a learned potential, harmonic, on a structure that the potential relaxed and DFT didn't gives Rh₂InP [No. 59] an ω_upper/ω_lower of the lowest phonon gap (MLIP, 1 if none) of 1.17, a zero-point vibrational energy (ZPVE) from a machine-learning interatomic potential of 36.1 meV atom⁻¹ and a vibrational contribution to the entropy at T = 298 K (ML potential) of 127.2 J/(mol K).
r²SCAN gives Sr₂Ag₆ZnGa [No. 12] a distance to the convex hull of 101 meV atom⁻¹, a cohesive energy of 2.67 eV/atom, an electronic density of states at the Fermi level N(EF) of 0.41 per eV per atom, a bare electronic specific heat coefficient γ of 9.7 mJ/(mol K²) and a ρ_calc of 6.73 g cm⁻³.
r²SCAN predicts that MnFePd4 [Cmmm] has a distance to the convex hull of 39 meV atom⁻¹, a cohesive energy of 4.32 eV/atom, an electronic density of states at the Fermi level N(EF) of 0.48 per eV per atom, a bare electronic specific heat coefficient γ of 6.72 mJ/(mol K²) and a ρ_calc of 10.24 g cm⁻³.
r2SCAN+DMFT at 600 K with a fixed double counting gives Zr₃Ti₂Si₃ [No. 193] a percentage of magnetic-ion-derived states at the poorer edge of the DMFT gap Eg, reported as 0 if Eg is zero or set by a wide band of 0.00 % and an electronic heat capacity coefficient by DMFT of 9.28 mJ/(mol K²).
PBEsol+DMFT predicts that ScPdBi [No. 216] (using the LaPdBi cell parameters) has a Sommerfeld coefficient γ of 0.426 mJ/(mol K²).
r²SCAN predicts that Sc₄GeTe₃ [No. 65] has a Cp(300 K) of 196.8 J/(mol K), a specific heat c at T = 300 K of 0.309 J/g·K and a Cel of 2.4 J/(mol K).
PBEsol+DMFT gives a Ba₂CuN₂(100) slab [No. 139] (film 6.0 angstroms in thickness) a Sommerfeld coefficient γ of 5.440 mJ/(mol K²).
r²SCAN predicts that Sr₃Zn₂Sn₂ [No. 71] has a distance to the convex hull of 15 meV atom⁻¹, a cohesive energy of 2.72 eV/atom, an electronic density of states at the Fermi level N(EF) of 0.38 per eV per atom, a bare electronic specific heat coefficient γ of 6.23 mJ/(mol K²), a ρ_calc of 4.83 g cm⁻³ and a heat of formation with spin-orbit effects included of -0.602 eV/atom.